Calculated properties

r2SCAN+rVV10 shifted to the HSE06 gap gives 3R-WS2 a calculated absorption onset relative to the band gap of 0.72 eV, a threshold energy for direct absorption of 10 per micrometer of 2.33 eV, an optical absorption coefficient for vertical transitions at a wavelength of 589 nm of 0.00 per μm and an ideal PCE at 0.5 μm absorber thickness (direct transitions only) of 10.2 %.

PBEsol predicts that Mg6BeSe3Te4 (R3m) has a lowest zone-center optical phonon frequency (negative if imaginary) of 19.55 1/cm, a ⟨ε∞⟩ of 5.561 and a directionally averaged long-wavelength refractive index of 2.358.

the study of a defect (r2SCAN, against HSE06's band edges) predicts that the P interstitial (P(i)) in Sr2Hf3O8 (C2/m) has a defect formation energy (DFE) with EF at the center of the band gap, under defect-favoring growth conditions of 2.42 eV and a formation energy of the interstitial with the Fermi level at midgap, referenced to the pure element of 2.30 eV.

r2SCAN predicts that GeIrSe (P21) (at 300 K) has a median mean free path of heat carriers of 100 nm, a median group velocity of heat-carrying phonons of 2.7 km s⁻¹ and a τ_median of heat-conducting phonons of 34 ps.

PBEsol gives CsRbCa2Sb2 (P4mm) a Hill-averaged shear modulus GH of 9.44 GPa, a VRH Young's modulus of 24.29 GPa, a second-order elastic constant C11 of 38.45 GPa, a second-order elastic constant C12 of 5.67 GPa and a second-order elastic constant C13 of 13.25 GPa.

r2SCAN+U predicts that SrCu3Rh4O12 (Im-3) has a reflectivity for light of wavelength 450 nm of 37 %, a reflectivity for light of wavelength 550 nm of 36 %, a reflectivity for light of wavelength 633 nm of 33 % and a reflectivity for light of wavelength 650 nm of 33 %.

r2SCAN+U predicts that Ni3TeO6 (R-3) has a mean combined spin moment of each Ni atom and the polarization it induces of 2 μB.

HSE06 gives the N-Zn pair (NO–ZnGa) in InGaZnO4 (P2/m) (an ordered alloy) (remark: the host may rearrange around N_O–Zn_Ga(+2)) a complex binding energy for Fermi level in the middle of the gap (positive means attraction) of 0.02 eV.

r2SCAN+rVV10 predicts that PtCrTe4 (P2/m) has a mean atoms-in-molecules (AIM) basin volume for Pt of 20.8 Å^3, a mean atoms-in-molecules (AIM) basin volume for Cr of 12.2 Å^3 and a mean atoms-in-molecules (AIM) basin volume for Te of 30.2 Å^3.

r2SCAN+rVV10 predicts that CaBiCuSe3 (P2_1/m) has a number of electrons in occupied 6s states per Bi atom of 2.0, a mean energy of the filled bismuth 6s states measured from the valence band edge of -10.91 eV, a number of electrons in occupied 6p states per Bi atom of 2.2, a number of electrons in occupied 3d states per Cu atom of 9.8, a mean energy of the filled copper 3d states measured from the valence band edge of -2.06 eV and a number of electrons in occupied 4p states per Se atom of 4.9.

r2SCAN+rVV10 predicts that the FePt(001)/KNiF3(100) interface has a shortest interatomic distance across the interface of 2.08 Å and an interface dipole potential of 0.356 eV.

BEEF-vdW predicts that Ca4CoNiO6 (C2/m) (remark: doubtful: it includes the strain energy of another functional's geometry) has a formation energy per atom of -2.3 eV/atom.

r2SCAN+rVV10 gives amorphous As38Ge13Se49 (remark: a learned potential made the glass) a constant-volume specific heat (harmonic approximation, 500 K) of 0.319 J/g·K and a constant-volume specific heat (harmonic approximation, 600 K) of 0.321 J/g·K.

EAM (force field) gives TiW4 (R-3m) a second-order elastic constant C44 of 117.4 GPa, a Voigt-Reuss-Hill Poisson ratio ν_VRH of 0.275, an aggregate compressional wave velocity VP of 5.050 km s⁻¹, a polycrystalline shear wave velocity of 2.812 km s⁻¹ and a ΘD (elastic) of 368.1 K.

HSE06+D3 predicts that RuO3 (P2_1/c) has a calculated bandgap of 0.1 eV.

r2SCAN predicts that SrIrPdAl5 (Imm2) has a bulk modulus B0 of 80 GPa.

r2SCAN predicts that Mo2Pd3 (I4/mmm) has a reflectivity for light of wavelength 450 nm of 58 %, a reflectivity for light of wavelength 550 nm of 64 %, a reflectivity for light of wavelength 633 nm of 67 % and a reflectivity for light of wavelength 650 nm of 68 %.

r2SCAN+rVV10 predicts that RbTeSe (C2) has an atomic volume of 39 A^3/atom.

r2SCAN+U gives FeMoO4 (P2/c) an atomic volume of 11 A^3/atom.

r2SCAN+rVV10 with HSE06 band edges gives a missing O atom (VO) in α-PbO (remark: further charges may be stable) a ZPL energy for hole capture by the 0 charge state of 1.31 eV, an E_rel (h⁺ capture at q = 0) of 0.52 eV, a mean phonon energy ħω for hole capture at q = 0 of 31 meV, a S (Huang–Rhys, lower bound) for h⁺ capture at q = 0 of 16.4, a classical hole capture barrier (q = 0) of 0.31 eV and an emission peak energy for radiative hole capture in charge state 0 of 0.80 eV.

HSE06 predicts that CaAs2P (P-1) has a calculated bandgap of 0.3 eV.

r2SCAN gives alpha-MgPd3 (I4/mmm) a centroid of the Mg-projected phonon DOS of 236 1/cm and a centroid of the Pd-projected phonon DOS of 131 1/cm.

r2SCAN + spin-orbit coupling gives V3Cr2Al (P4/mmm) a magnetocrystalline anisotropy constant of -0.54 MJ/m³ and a magnetic anisotropy energy (MAE) of -0.054 meV per magnetic atom.

r2SCAN gives ordered Cs0.5Rb0.5O2 (C2/m) a magnetic moment per atom of 0.3 μB/atom.

r2SCAN+rVV10 gives C9H9Br3 (P-1) a linear pressure coefficient of Eg of -6.4 meV/GPa, a calculated change in band gap per unit volumetric strain of 0.08 eV, a calculated direct-gap volume deformation potential aV of -0.12 eV and a bulk modulus of 12.2 GPa.

r2SCAN predicts that La8RuIn3 (P6_3mc) has an atomic volume of 32 A^3/atom.

r2SCAN+rVV10 with HSE06 band edges predicts that the hexagonal MoTe2(0001)/NbO2(100) interface has a valence band offset (film relative to the substrate) of 0.223 eV and a conduction band offset (film relative to the substrate) of -0.0859 eV.

G0W0 from r2SCAN, before the exciton predicts that Rb3ThF7 (Cm) has a calculated QP gap Eg (G₀W₀, no e–h interaction) of 10.20 eV.

r2SCAN gives SrZn2In2 (I4/mmm) an optical dielectric constant (real part, 633 nm) of -8.1 and an imaginary relative permittivity (2nk) at 633 nm of 18.

optB88-vdW gives BaAg2Si2 (I4/mmm) (+1% biaxial strain in the (110) plane) an atomic volume of 22 A^3/atom.

PET-OMat-S (machine-learned potential) gives Mg3ScTe4 (Cmmm) a lowest zone-center optical phonon frequency (negative if imaginary) of 43.69 1/cm.

r2SCAN+rVV10 predicts that amorphous Si0.81B0.19O0.455N0.967 (remark: a learned potential made the glass) has a constant-volume specific heat (harmonic approximation, 100 K) of 0.190 J/g·K, a constant-volume specific heat (harmonic approximation, 150 K) of 0.343 J/g·K, a constant-volume specific heat (harmonic approximation, 200 K) of 0.485 J/g·K, a constant-volume specific heat (harmonic approximation, 250 K) of 0.611 J/g·K, a constant-volume specific heat (harmonic approximation, 300 K) of 0.719 J/g·K and a constant-volume specific heat (harmonic approximation, 400 K) of 0.885 J/g·K.